First-principles data

With r²SCAN+U, we obtain for PrMnGeO5 (P-1) an EFG Vzz (Ge) of -4.29 ×10²¹ V/m², an EFG asymmetry parameter η at the Ge site of 0.98, a magnitude of CQ(Ge) of 20.3 MHz and a highest ν_NQR(Ge) of 3.11 MHz.
With DFT-PBEsol, we obtain for the lead tantalum oxide PbTa2O6 (P4/mmm) a volume of 13.8 Å³ per atom.